Computed values

Task: estimate the PBEsol result for MoCrCSi in R3m.
Answer: unit-cell volume (hexagonal axes) 138.2 Å³ and number of formula units Z 3

Q: What does HSE06 give for Zn2HgMg2Se5 in R3m?
A: The unit cell volume (hexagonal axes) is 769.5 Å³, the number of formula units Z is 3 and the volume per atom is 25.65 Å³.

Task: estimate the PBEsol result for Mg3CoO4 in Pm.
Answer: unit cell volume 93.70 Å³ and number of formula units Z 1

Task: estimate the SOGGA11 result for SnGe6C in Pm.
Answer: cell volume V (8 atoms) 166.4 Å³

Q: What does r²SCAN+rVV10 give for La2SbO2 in I4/mmm?
A: The cell volume V (Z = 2) is 227.6 Å³.

Task: estimate the HSE03 result for Sc4CS2 in Cmmm.
Answer: unit cell volume 255.5 Å³ and number of atoms in the cell 14

Q: What does PET-OMAD-S (machine-learned potential) give for In6P3As2Sb in P-4m2?
A: The cell volume V (12 atoms) is 332.8 Å³ and the volume per atom is 27.73 Å³.

Task: estimate the EAM (force field) result for AlPtTi in P63/mmc.
Answer: conventional cell volume (6 atoms) 99.11 Å³

Task: estimate the PBE result for pre-perovskite TiPbO3.
Answer: unit-cell volume (40 atoms) 610.8 Å³

Q: What does AM05 give for VLaO3 in R-3c?
A: The cell volume V (hexagonal axes, 30 atoms) is 351.2 Å³ and the volume per atom is 11.71 Å³.

Task: estimate the LDA result for melilite-type CdSr2Ge2OS6.
Answer: volume of the unit cell 544.3 Å³, number of atoms in the cell 24 and volume per atom 22.68 Å³

Task: estimate the r²SCAN+rVV10 result for Al2CuAgTe4 in I-4.
Answer: conventional cell volume 457.9 Å³ and number of atoms in the cell 16